SrPt3Se4 (Pm-3n) / r²SCAN+rVV10 / cell volume (16 atoms) 343.0 Å³ / volume per atom 21.44 Å³
Pt2FeV (P4/mmm, tetragonal) / r2SCAN / unit cell volume 55.80 Å³ / number of atoms in the cell 4